HSE predicts that a pair made of an oxygen-site vacancy and nitrogen on the oxygen site in alpha-Al2O3 (#167) has an association energy for E_F at midgap (positive if bound) of 0.88 eV, an association energy for E_F at the CBM (positive if bound) of -0.20 eV and an association energy for neutral pair from neutral constituents (positive if bound) of 1.96 eV.